DFT results

## 2H-Te₂W, uniaxially strained by +0.8% along [0001]
r2SCAN+rVV10 results
mean ε_trans: -0.052 %